Task: estimate the HSE result for Al2B2P3Sb (space group P3m1) (using the Al2B2P3As cell parameters).
Answer: computed band gap 0.00 eV